ZnSnO3 in Cm / MACE-MPA-0 (machine-learned potential) / unit cell volume: 262.2 Å³ / number of formula units Z: 4
Sr6SiN2S in P4/mmm / GGA-PBEsol / conventional cell volume: 257.3 Å³ / number of formula units Z: 1